U3Pd20Si6 in Fm-3m, cubic by DFT-r2SCAN => conventional cell volume 1851 Å³, number of atoms in the cell 116
SrCd4 in I4/mmm by DFT-r2SCAN => unit cell volume 267.2 Å³, number of atoms in the cell 10